HSE gives H at an interstitial site (H_{i}) in La3Mo4O16F (P-1, #2) a transition level above valence band (+1/0) of 3.70 eV, a transition level below conduction band (+1/0) of 1.39 eV, a transition level above valence band (0/-1) of 4.76 eV and a transition level below conduction band (0/-1) of 0.33 eV.

r2SCAN+rVV10 gives BaYAgTe3 (Cmcm, #63) (remark: without LO-TO splitting) a top optical phonon of 164 cm-1.

r²SCAN predicts that Ba4AuIn2 (I4/mmm) has an electrons per atom (filled shells, Ba 5p) of 6.0, a band centre from the Fermi level (filled shells, Ba 5p) of -14.34 eV, an electrons per atom (filled shells, Au 5d) of 9.9, a band centre from the Fermi level (filled shells, Au 5d) of -4.49 eV, an electrons per atom (filled shells, In 5s) of 1.7 and a band centre from the Fermi level (filled shells, In 5s) of -4.94 eV.

r²SCAN gives Y2Hf4Al3C3 (C2/c) a plasma frequency of 2.77 eV, a rms Fermi velocity of 4.04 ×10⁵ m/s, a resistivity times mean free path of 26.6 ×10⁻¹⁶ Ω m², a lowest plasma frequency of 1.66 eV, a highest plasma frequency of 3.24 eV and a resistivity times mean free path along best axis of 19.7 ×10⁻¹⁶ Ω m².